Q: What does r2SCAN give for PuTl2O4 (space group C2/m)?
A: The sizes of spin moments (with spin-orbit coupling, Pu) is 1.58 μB.

Q: What does r2SCAN+SOC give for conduction-band electrons in VAlO4 (space group C222_1)?
A: The highest power factor over relaxation time (300 K) is 18 ×10¹⁰ W/(m K² s), the highest power factor over relaxation time (600 K) is 25 ×10¹⁰ W/(m K² s) and the highest power factor over relaxation time (900 K) is 24 ×10¹⁰ W/(m K² s).

Q: What does PBEsol give for BeMgCd4S2Se4 (space group Cm)?
A: The mean electron mass is 0.12 m_e.

Task: estimate the r2SCAN result for Nb18P3O50 (space group P1).
Answer: electrons per atom (filled shells, Nb 4d) 2.5, band centre from the Fermi level (filled shells, Nb 4d) -6.33 eV, electrons per atom (filled shells, P 3p) 1.5, band centre from the Fermi level (filled shells, P 3p) -7.37 eV, electrons per atom (filled shells, O 2p) 4.8 and band centre from the Fermi level (filled shells, O 2p) -5.15 eV

Task: estimate the r2SCAN result for ScBiS3 (space group R3c) (remark: signs depend on the cell's orientation).
Answer: electrons' part of the Pockels coefficient (r13) -0.04 pm/V, electrons' part of the Pockels coefficient (r33) 0.42 pm/V, electrons' part of the Pockels coefficient (r22) -0.01 pm/V and electrons' part of the Pockels coefficient (r51) -0.04 pm/V

Q: What does r2SCAN+rVV10 give for SnInS3 (space group P-31m)?
A: The elastic constant (C11) is 107 GPa, the elastic constant (C12) is 36.6 GPa, the elastic constant (C13) is 9.6 GPa, the elastic constant (C33) is 29.5 GPa, the elastic constant (C44) is 1.0 GPa and the elastic constant (C15) is 2.7 GPa.

Q: What does r2SCAN give for the (001) surface of CaLa2O4 (space group Pnma) (ending in O over O and Ca)?
A: The surface energy is 0.59 J/m2.

Q: What does r2SCAN give for MoZnSr2O6(10-1) surface (space group P2_1/c)?
A: The surface energy is 0.94 J/m2.

Q: What does r2SCAN give for V2CaO6 (space group C2/m)?
A: The elastic constant (C11) is 38.2 GPa, the elastic constant (C12) is 8.3 GPa, the elastic constant (C13) is 21.4 GPa, the elastic constant (C22) is 185 GPa, the elastic constant (C23) is 40.1 GPa and the elastic constant (C33) is 69.7 GPa.

Task: estimate the r2SCAN result for NbTa6Ti (space group Amm2).
Answer: mean Bader basin volume (Ti) 11.8 Å³, mean Bader basin volume (Ta) 19.0 Å³ and mean Bader basin volume (Nb) 18.0 Å³

Q: What does r2SCAN give for Al7CuZr4(11-22) surface (space group P-3m1)?
A: The work function is 4.03 eV.

Task: estimate the r2SCAN result for InLaGe2 (space group P4_2mc).
Answer: bulk modulus 60 GPa